Computed values

## intermetallic Hf3Rh2CuAl3 (P-62m)
r2SCAN results
calculated band gap with spin-orbit coupling: 0.00 eV

## Bi2La6Sb3Se (C2/m)
r²SCAN+rVV10 results
calculated band gap with spin-orbit coupling: 0.00 eV

## intermetallic Ta5Nb2W (Pbam)
r2SCAN results
calculated band gap with spin-orbit coupling: 0.00 eV

## strontium tantalum oxide (SrTaO3) (Imma)
HSE06 results
calculated band gap with spin-orbit coupling: 0.00 eV

## In0.208Sc1.792O3 (Ia-3), random solid solution
HSE06 results
calculated band gap with spin-orbit coupling: 5.63 eV

## intermetallic Ti2VAu (Ama2)
r2SCAN results
calculated band gap with spin-orbit coupling: 0.00 eV

## RuPtP8F24 (C2)
HSE06+D3 results
calculated band gap with spin-orbit coupling: 2.99 eV
density: 2.93 g/cm³
energy above competing phases: 86 meV/atom

## tantalum molybdenum selenide (Ta2MoSe6) (C2/m)
HSE06 results
calculated band gap with spin-orbit coupling: 0.00 eV